Computed values

formula & symmetry & observed & theory & result \\
\hline
Au3Ge2 & P-1 & - & r2SCAN & plasma frequency 4.89 eV; rms Fermi velocity 7.52 ×10⁵ m/s; resistivity times mean free path 16.6 ×10⁻¹⁶ Ω m²; lowest plasma frequency 4.52 eV; highest plasma frequency 5.44 eV; resistivity times mean free path along best axis 14.0 ×10⁻¹⁶ Ω m² \\
CdTe(111)B (F-43m) deposited on MoTe2(0001) (P63/mmc) & - & the interface of MoTe2 with CdTe: valence band offset = 0.03 eV (MoTe2's edge is the higher, CdTe(111) film on MoTe2(0001), photoemission) & r2SCAN+rVV10 with HSE06 band edges & valence offset (film less substrate) 0.324 eV; conduction offset (film less substrate) 0.407 eV \\